First-principles data

PBEsol run on tetragonal AlFeNi₂C in P4/mmm, No. 123 finished: incompressibility = 217 GPa
r2SCAN run on tetragonal Pt₇InSi₂ in I4/mmm, No. 139 finished: shear modulus μ = 69.4 GPa, Young's modulus E = 189 GPa, Poisson ratio = 0.36, density ρ = 16.2 g/cc, B = 223 GPa, universal elastic anisotropy (A_U) = 0.66
r²SCAN with HSE06 band edges run on orthorhombic BaZn₂Si₂O₇ in Cmcm, No. 63, Li dopant on a Zn site, Δμ at the growth limit of lowest defect ΔH_f (remark: further charges may be stable) finished: defect formation enthalpy with the Fermi energy at midgap = 0.55 eV
r2SCAN run on tetragonal NbRhAuZn in P4mm, No. 99 finished: Nb 4d orbital occupancy per atom = 4.2, Nb 4d-band center vs. E_F (occupied states) = -2.36 eV, Rh 4d orbital occupancy per atom = 8.4, Rh 4d-band center vs. E_F (occupied states) = -2.78 eV, Au 5d orbital occupancy per atom = 9.7, Au 5d-band center vs. E_F (occupied states) = -5.25 eV